Computed values

Formula & Space group & Case & Method & Remark & Binding energy for single-Cu insertion [eV] \\
\hline
Cd14SnSe16 & Cmm2 & Cu at an interstitial site (Cu_{i}) & r2SCAN+rVV10 & may include the filling of a band & 0.04 \\